## perovskite potassium nickel trifluoride (space group Pm-3m)
PET-OMat-S+D3(BJ) (machine-learned potential) results
unit cell volume: 65.86 Å³
number of formula units Z: 1

## orthorhombic ZrS2 (zirconium disulfide) (space group Pca21)
PBEsol results
unit cell volume (Z = 4): 233.4 Å³

## trigonal Sn3Si (space group P3m1)
PBE+D3 results
unit cell volume: 128.3 Å³
number of formula units Z: 1

## rhombohedral Cu2ScInO4 (space group R-3m)
r²SCAN+D3(BJ)-ATM results
conventional cell volume (hexagonal axes): 628.0 Å³
number of formula units Z: 6
volume per atom: 13.08 Å³